trigonal Cu2PdMg3 in P-3m1 | r2SCAN | bulk modulus B 85 GPa
orthorhombic Pb4SSe2Te in Cmmm | LDA | Hill shear modulus 33.67 GPa | E_VRH 84.51 GPa | Poisson's ratio from the Hill-averaged bulk and shear moduli 0.255 | polycrystalline P-wave velocity 3.444 km/s | shear sound speed (polycrystalline) 1.975 km/s | Debye temperature derived from elastic moduli 216.2 K
rhombohedral Pu3SrBr8 in R-3m | r²SCAN+rVV10 | DOS at E_F with SOC 0.35 per eV per atom
rhombohedral barium nickel vanadate (BaNi2V2O8) in R-3, temperature: 300 K | r²SCAN+U | median group velocity of heat-carrying phonons along the direction of lowest thermal conductivity 1.9 km/s | median relaxation time of heat-carrying phonons along the lowest-κ direction 11 ps
CoSnGe in Pmc21 | r2SCAN | atomic volume 17.9 Å³/atom
trigonal V2CoBaO8 in P-3 | r²SCAN+U | average Ba Bader charge 1.68 e | average Co Bader charge 1.79 e | average V Bader charge 2.27 e | average O Bader charge -1.00 e
rhombohedral SnPb4S2Se3 in R3m, chlorine at the selenium position (ClSe) (site 3 of 3), on 1 of 12 sublattice sites | r2SCAN | unit-cell parameter a 4.301 Å | length of lattice vector c 52.77 Å | average distance from the dopant site to its 6 nearest neighbors 3.152 Å | relative change in volume per atom 1.058 %
Bi4Nb2O11 in P-1, electrons | HSE06 + SOC | maximum power factor per unit relaxation time (PF/τ) at 300 K 8.3 ×10¹⁰ W/(m K² s) | maximum power factor per unit relaxation time (PF/τ) at 600 K 11 ×10¹⁰ W/(m K² s) | maximum power factor per unit relaxation time (PF/τ) at 900 K 12 ×10¹⁰ W/(m K² s)
tetragonal Cs2PoBr2Cl4 in I4/mmm | r²SCAN+rVV10 | formation energy -1.57 eV atom⁻¹
Mn2GaC in C2/m | r2SCAN | atomic volume 11.4 Å³/atom
orthorhombic AlZnTlF6 in Imma | r2SCAN | 6s orbital population per Tl atom (occupied states) 1.9 | occupied Tl 6s band center relative to the valence band maximum -2.03 eV | 6p orbital population per Tl atom (occupied states) 0.3 | occupied Tl 6p band center relative to the valence band maximum -2.96 eV | 3d orbital population per Zn atom (occupied states) 10 | occupied Zn 3d band center relative to the valence band maximum -2.78 eV
orthorhombic tantalum dioxide fluoride (TaO2F) in Ima2, tungsten at the tantalum position (WTa), on 1 of 8 sublattice sites | LDA+U (remark: doubtful) | total spin moment per cell 0.294 μ_B | highest spin moment of any atom 0.120 μ_B